Computed values

NiPt₂Fe₃ (#12) by PBEsol => unit cell volume 152.6 Å³, number of formula units Z 2
AlGaAs₂ (#156) by GFN1-xTB (tight binding) => unit cell volume (4 atoms) 91.22 Å³, volume per atom 22.81 Å³
Ni10PbSiAs2 (I4/mmm) by PBEsol => cell volume V (28 atoms) 344.6 Å³
AlNi₄Lu (#216) by r2SCAN => cell volume V (Z = 4) 313.6 Å³, volume per atom 13.07 Å³
Np₃RbCs₄O₁₂ (#71) by r2SCAN => volume of the unit cell 740.4 Å³, number of formula units Z 2
Al2CrN3 (Cmc21) by PBEsol => volume of the unit cell (Z = 4) 257.3 Å³
Cr (I-43m) by PBE => unit cell volume 688.9 Å³, number of atoms in the cell 58
CaScTcH6 (F-43m) by r2SCAN => conventional cell volume (Z = 4) 331.6 Å³, volume per atom 9.210 Å³
NbS₂ (#187) by rVV10 => unit cell volume 238.1 Å³, number of formula units Z 4
InCa₅ (#123) by r2SCAN => volume of the conventional unit cell 228.4 Å³, number of formula units Z 1
tetragonal TiPbO₃ by PBE => cell volume 70.50 Å³, number of atoms in the cell 5
Rh₂AlY₂F₁₅ (#167) by r2SCAN => unit cell volume (hexagonal axes, 120 atoms) 1620 Å³, volume per atom 13.50 Å³
LaTaO4 (I-4m2) by SevenNet-l3i5 (machine-learned potential) => unit cell volume 197.6 Å³, number of atoms in the cell 12
C₂₈H₂₂O₂S₄ (#14) by rVV10 => unit-cell volume 1181 Å³, number of atoms in the cell 112
Cs2AgSbBr6 double perovskite (Fm-3m) by r2SCAN+rVV10 => volume of the unit cell (40 atoms) 1380 Å³
SnGe₂ (#156) by r2SCAN => unit cell volume 161.1 Å³, number of formula units Z 2
Rh₂TaZr (#123) by PBEsol => cell volume 65.31 Å³, number of formula units Z 1
C₁₇H₁₆Cl₃N₃O (#2) by r2SCAN+rVV10 => unit cell volume 840.8 Å³, number of formula units Z 2
K₂CO₃ (#59) by r2SCAN => volume of the conventional unit cell (12 atoms) 206.6 Å³
CuRh₂Sb (#225) by r2SCAN+rVV10 => unit-cell volume (16 atoms) 232.3 Å³, volume per atom 14.52 Å³
In2O2ClBr (Pmm2) by rev-vdW-DF2 => unit cell volume 124.6 Å³, number of formula units Z 1
zinc-blende InAs (#216) by PET-MAD-S 1.6 (machine-learned potential) => volume of the conventional unit cell 227.3 Å³, number of atoms in the cell 8
FeMo₃B₃ (#63) by r2SCAN => unit cell volume 289.2 Å³, number of atoms in the cell 28, volume per atom 10.33 Å³
KNa2(BF4)3 (C222) by r2SCAN+rVV10 => cell volume V 532.1 Å³, number of formula units Z 2
InRaO₆I (#149) by B3LYP => conventional cell volume 155.4 Å³, number of formula units Z 1, volume per atom 17.27 Å³
PbGa₂HgBr₄ (#12) by r2SCAN+SOC => unit-cell volume (16 atoms) 494.4 Å³
Zn₂SSe (#156) by revPBE+D3 => volume of the conventional unit cell 82.89 Å³, number of formula units Z 1
SnAg₂BaSe₂Te₂ (#42) by PET-OMAD-S (machine-learned potential) => unit cell volume (32 atoms) 955.5 Å³
Bi₂SeS₂ (#166) by r2SCAN+rVV10 => unit cell volume (hexagonal axes, 15 atoms) 407.2 Å³
GaTi₂C (#160) by MACE-MPA-0 (machine-learned potential) => cell volume V (hexagonal axes) 164.9 Å³, number of atoms in the cell 12
Cu₃Ag₂ (#166) by PBEsol => unit cell volume (hexagonal axes, 15 atoms) 218.6 Å³
GeSiO₄ (#20) by PBE => volume of the conventional unit cell 367.3 Å³, number of formula units Z 4, volume per atom 15.30 Å³